First-principles data

According to r²SCAN+rVV10, ZnF2(101) [P42/mnm] covered by ZrW2(111) [Fd-3m] has a shortest distance across the interface of 2.08 angstrom and a potential step due to the interface dipole of -1.19 eV.

According to r²SCAN+rVV10, C2/m TaAs2(100) on Pmc21 AlInN2(010) [wurtzite (10-10)] has a shortest distance across the interface of 2.01 angstrom and a potential step due to the interface dipole of 1.09 eV.

According to r²SCAN+rVV10, Fm-3m NdTe(100) on Fm-3m ScB12(111) has a shortest distance across the interface of 2.52 angstrom and a ΔΦ (NdTe relative to ScB12) of -2.87 eV.

According to r²SCAN+rVV10, MgIn2S4(100) [Fd-3m] covered by ScPt3(100) [Pm-3m] has a shortest distance across the interface of 2.40 angstrom and a potential step due to the interface dipole of -1.39 eV.

According to r²SCAN+rVV10, Si3N4(10-10) [P31c] covered by TiW(110) [Fd-3m] [bcc (110)] has a shortest distance across the interface of 2.03 angstrom and a potential step due to the interface dipole of -1.18 eV.

According to r²SCAN+rVV10, SrHCl(001) [P4/nmm] covered by NbN(100) [Fm-3m] has a shortest distance across the interface of 2.99 angstrom and a potential step due to the interface dipole of 0.0979 eV.

At the r²SCAN+rVV10 level, Fm-3m Cu(110) on Fm-3m Rb2TeCl6(111), fit 3 shows a shortest distance across the interface of 2.21 angstrom and a potential step due to the interface dipole of -0.228 eV.

At the r²SCAN+rVV10 level, BiAlO3(11-20) [R3c] covered by SiC(110) [F-43m] shows a shortest distance across the interface of 1.67 angstrom.

At the r²SCAN+rVV10 level, RbH(100) [Fm-3m] covered by Au(111) [Fm-3m] shows a shortest distance across the interface of 1.66 angstrom and a potential step due to the interface dipole of 3.20 eV.

According to r²SCAN+rVV10, BaBiO3(10-1) [C2/m] covered by NiAl(110) [Pm-3m] has a shortest distance across the interface of 1.84 angstrom and a potential step due to the interface dipole of 0.69 eV.

According to r²SCAN+rVV10, InVO4(011) [Cmcm] covered by Al(100) [Fm-3m] has a shortest distance across the interface of 1.77 angstrom and a potential step due to the interface dipole of -0.790 eV.

According to r²SCAN+rVV10, TcP3(100) [Pnma] covered by CuAl(10-1) [C2/m] has a shortest distance across the interface of 2.30 angstrom and a potential step due to the interface dipole of -0.56 eV.

According to r²SCAN+rVV10, Na3Sb(0001) [P63/mmc] covered by Cu2GeTe3(121) [Imm2], coincidence cell 2 has a shortest distance across the interface of 2.66 angstrom and a potential step due to the interface dipole of 2.08 eV.

According to r²SCAN+rVV10, Pm-3m ScRh3(111) on R-3m Sb2Te2Se(0001) has a shortest distance across the interface of 2.51 angstrom and a potential step due to the interface dipole of -0.23 eV.

According to r²SCAN+rVV10, Si2N2O(110) [Cmc21] covered by YB12(110) [Fm-3m] has a shortest distance across the interface of 1.56 angstrom and a potential step due to the interface dipole of 1.26 eV.

At the r²SCAN+rVV10 level, Ba2ZrO4(001) [I4/mmm] covered by LaPb3(100) [Pm-3m] shows a shortest distance across the interface of 2.32 angstrom and a potential step due to the interface dipole of 2.56 eV.